First-principles data

r2SCAN+U gives Ca1 Ge1 O5 V1 (C2/c) (remark: has imaginary modes; without LO-TO splitting) a highest zone-center phonon of 879 cm-1. SevenNet-l3i5+D3(BJ) (machine-learned potential) gives bromoform (CHBr3) (P63) (at 1.5 GPa) (remark: without LO-TO splitting) a highest zone-center phonon of 3140 cm-1. r2SCAN meta-GGA gives Cu1 Hg1 In1 S4 Si1 (I-4) (remark: without LO-TO splitting) a highest zone-center phonon of 504 cm-1. r2SCAN meta-GGA gives InGaTe2 (I4/mcm) (remark: doubtful: differences from other cells or methods may come from unequal k-meshes, smearings or other settings; without LO-TO splitting) a highest zone-center phonon of 229 cm-1.